Calculated properties

According to r2SCAN and HSE06, Y$_{4}$MnS$_{7}$ (Cm) has a band center of the strongest IR absorption of 209 cm^-1, an integrated IR intensity (strongest peak) of 1389 km/mol, a total IR intensity of 6930 km/mol and a highest polar LO phonon frequency of 355 cm^-1.
At the r²SCAN level, Ca$_{4}$O$_{3}$F$_{2}$ (C2/m) shows a band center of the strongest IR absorption of 350 cm^-1, an integrated IR intensity (strongest peak) of 935 km/mol, a total IR intensity of 4515 km/mol and a highest polar LO phonon frequency of 566 cm^-1.
According to r²SCAN, orthorhombic LaGaO$_{3}$ (Pnma) has a band center of the strongest IR absorption of 280 cm^-1, an integrated IR intensity (strongest peak) of 644 km/mol, a total IR intensity of 4430 km/mol and a highest polar LO phonon frequency of 656 cm^-1.
At the r²SCAN level, BiZn$_{2}$ScO$_{6}$ (R3) shows a band center of the strongest IR absorption of 377 cm^-1, an integrated IR intensity (strongest peak) of 3064 km/mol, a total IR intensity of 8346 km/mol and a highest polar LO phonon frequency of 653 cm^-1.